Simulation summary

With r²SCAN, we obtain for Al1 O6 Pt3 (R3m) a conventional cell volume (hexagonal axes) of 354.3 Å³, a number of formula units Z of 3 and a volume per atom of 11.81 Å³.

With r²SCAN, we obtain for K1 Na1 Nb2 O6 (Imm2) a unit-cell volume (20 atoms) of 254.8 Å³.

Calculations on ScInS3 (Cm) with GGA-PBE yield a volume of the unit cell (Z = 4) of 450.0 Å³.

With GGA-PBE, we obtain for TbCr2Fe10 (Immm) a cell volume of 328.6 Å³ and a number of formula units Z of 2.

With AM05, we obtain for Ca1 O4 Zn3 (Pm3̄m) a unit cell volume of 85.77 Å³, a number of formula units Z of 1 and a volume per atom of 10.72 Å³.

With GGA-PBEsol, we obtain for SrOs2O6 (P-31m) a conventional cell volume of 123.8 Å³ and a number of formula units Z of 1.

With PET-OMat-S (machine-learned potential), we obtain for L12 Ni₃Fe a volume of the conventional unit cell (4 atoms) of 44.03 Å³ and a volume per atom of 11.01 Å³.

Calculations on Au1 In1 S2 (P4₂/m) with MACE-MPA-0 (machine-learned potential) yield a cell volume V (8 atoms) of 267.7 Å³.

With r²SCAN, we obtain for Cs2NaAlSb2 (Ibam) a conventional cell volume of 901.0 Å³ and a number of atoms in the cell of 24.

With GGA-PBEsol, we obtain for Pt1 Sn4 (Ccce) a volume of the unit cell (Z = 4) of 467.8 Å³.

With WC, we obtain for B1 Ca1 N3 Sr2 (P4/mmm) a cell volume of 113.0 Å³ and a number of formula units Z of 1.

With r²SCAN+U, we obtain for Mn2 O6 Sb1 V1 (P1) a cell volume V of 114.9 Å³, a number of formula units Z of 1 and a volume per atom of 11.49 Å³.